{"formula": "orthorhombic FePt", "sg": "Pmma, orthorhombic", "xc": "OFR2", "magnetic moment [μB/formula unit]": 0.00}
{"formula": "monoclinic MnSn9O20", "sg": "C2/m, monoclinic", "xc": "r2SCAN", "remark": "another spin order may be lower", "magnetic moment [μB/formula unit]": 3.0}